| formula | theory | calculated density [g/cc] | formation energy with respect to competing phases [meV per atom] | cohesive energy per atom [eV per atom] |
|---|---|---|---|---|
| beta-Na2ThF6 | DFT (r2SCAN) | 5.54 | -34 | 5.32 |